First-principles data

[DFT-r2SCAN] Ge3Pd2 [Pnma]: cell volume V = 344.5 Å³, number of atoms in the cell = 20
[DFT-PBE] BaGa2Se6Si [P1]: unit-cell volume (10 atoms) = 277.6 Å³, volume per atom = 27.76 Å³
[DFT-HSE06] AlIr2YZr [I-4m2]: volume of the conventional unit cell (10 atoms) = 197.6 Å³
[r2SCAN+U] Fe2MgMn2O16P4 [Pm]: volume of the conventional unit cell (25 atoms) = 295.2 Å³
[r2SCAN+rVV10] Ag3At2Cl [Imm2]: unit cell volume (Z = 2) = 344.5 Å³, volume per atom = 28.71 Å³
[DFT (LDA)] face-centered cubic lanthanum: unit cell volume = 128.6 Å³, number of atoms in the cell = 4
[DFT-r2SCAN] Sr2Cu2TeSeF2 [P4mm]: unit cell volume = 155.4 Å³, number of formula units Z = 1, volume per atom = 19.42 Å³
[DFT-PBEsol] rock-salt indium phosphide [Fm-3m]: cell volume = 162.0 Å³, number of atoms in the cell = 8, volume per atom = 20.26 Å³
[DFT-PBE] AgBiSe2 (silver bismuth selenide) [P3m1]: cell volume = 130.2 Å³, number of atoms in the cell = 4, volume per atom = 32.54 Å³
[DFT (LDA)] As2Ga3P [P3m1]: unit-cell volume (6 atoms) = 129.3 Å³
[r2SCAN+rVV10] C6H10Br2Cl2CuN8 [P21/c]: cell volume V = 669.3 Å³, number of formula units Z = 2
[DFT-r2SCAN] N2OTi6 [P-31m]: unit cell volume = 110.3 Å³, number of atoms in the cell = 9
[DFT-r2SCAN] C6Pb5Zr8 [P2/m]: unit cell volume (19 atoms) = 364.6 Å³
[DFT-HSE06] GdO2Rb [R-3m]: unit cell volume (hexagonal axes, 12 atoms) = 213.4 Å³, volume per atom = 17.78 Å³
[DFT-r2SCAN] CPtV2 [P63/mmc]: unit cell volume (8 atoms) = 93.68 Å³
[PET-OMat-S (machine-learned potential)] Hf3TiRh4As4 [P-43m]: volume of the conventional unit cell (12 atoms) = 219.7 Å³
[MACE-MPA-0 (machine-learned potential)] HfZr2Ti2O10 [R-3m]: cell volume V (hexagonal axes) = 473.5 Å³, number of formula units Z = 3
[DFT-PBEsol] AgAuIn4Yb2 [Amm2]: unit cell volume = 363.4 Å³, number of atoms in the cell = 16, volume per atom = 22.71 Å³
[r2SCAN+D3(BJ)] Mg4ZrSnO8 [P2/m]: cell volume V (14 atoms) = 156.0 Å³, volume per atom = 11.15 Å³
[OFR2] Al3AsSb2 [P-3m1]: volume of the conventional unit cell (Z = 1) = 128.3 Å³
[PET-MAD-S 1.6 (machine-learned potential)] Ge2TiW [P4mm]: unit cell volume = 62.12 Å³, number of atoms in the cell = 4
[DFT (LDA)] antiperovskite Ca3SnO [Pm-3m]: unit cell volume = 106.0 Å³, number of atoms in the cell = 5, volume per atom = 21.21 Å³
[HSE12s] PtZn3 [Pmm2]: unit cell volume = 58.01 Å³, number of formula units Z = 1
[DFT-HSE06] LiSSbSe [Pm]: cell volume V (Z = 1) = 94.24 Å³